First-principles data

According to r2SCAN, Fe2MgP2 (I4/mmm) has a volume-normalised absorption cross-section of a small spherical particle in water over 400–700 nm of 15 μm²/μm³ and a volume-normalised absorption cross-section of a small spherical particle in water over 700–1350 nm of 5.7 μm²/μm³.